Calculated properties

Q: What does GGA-PBEsol give for Al5As3Sb2 (R3m)?
A: The wavenumber of the lowest-lying optical phonon at the Brillouin zone centre (negative if imaginary) is 39.57 cm⁻¹.

Q: What does r2SCAN+U give for Mn₄Ta₂O₉ (#9)?
A: The single-crystal elastic constant C46 is 7.0 GPa.

Q: What does a learned potential, on slabs that it relaxed and DFT didn't give for Na₂BaGeTe₄ (#121)?
A: The ⟨γ⟩_Wulff (MLIP-relaxed slabs, not DFT-relaxed) is 0.38 J m-2, the surface area share of the dominant form in the equilibrium morphology (slabs relaxed by ML potential, not DFT) is 42 %, the equilibrium crystal shape (ECS) flatness (slabs relaxed by ML potential, not DFT) is 1, the equilibrium crystal shape (ECS) elongation from MLFF-relaxed slabs without DFT relaxation is 1.45 and the sphericity of the equilibrium crystal shape from slabs relaxed with a machine-learning potential rather than DFT is 0.94.

Q: What does r²SCAN give for Ti₆InGa₂ (#136)?
A: The Ti-3d N(E_F) per eV per Ti atom is 0.48, the In-5s N(E_F) per eV per In atom is 0.016, the In-5p N(E_F) per eV per In atom is 0.11, the Ga-4s N(E_F) per eV per Ga atom is 0.009 and the Ga-4p N(E_F) per eV per Ga atom is 0.17.

Task: estimate the r²SCAN result for Ti₆ON₂ (#136).
Answer: heat of formation -1.62 eV per atom

Task: estimate the r²SCAN result for Ba₃Ca₂Ge₂N₆ (#15).
Answer: B/G ratio 2.39, speed of sound (longitudinal) 4.77 km s⁻¹, S-wave velocity V_S 2.47 km s⁻¹, mean acoustic wave velocity 2.77 km s⁻¹, characteristic Debye temperature Θ 313 K and minimum lattice thermal conductivity 0.78 W/m·K

Task: estimate the r2SCAN+rVV10 result for AuSnAs (#5).
Answer: bulk modulus B_0 62 GPa

Q: What does r2SCAN+U give for Ag₂Mn(BO₃)₂ (#148)?
A: The rms displacement of O along c at 298 K is 0.104 Å and the rms thermal displacement of O atoms normal to the c axis at 298 K is 0.077 Å.